Simulation summary

## FePd3 (space group R-3m)
PBEsol+SOC results
net moment per formula unit: 3.86 μB